Simulation summary

Ga2NSb (P3m1), under 5 GPa pressure; LDA; theoretical band gap E_g: 0.00 eV
orthorhombic KCN (Pmmn); HSE06+BSE; lowest direct exciton binding energy: 3.265 eV; energy of the first bright exciton: 3.874 eV; n(589 nm) with excitonic effects: 1.554; vs expt.: KCN (cubic, Fm-3m): refractive index = 1.41 (at 589 nm)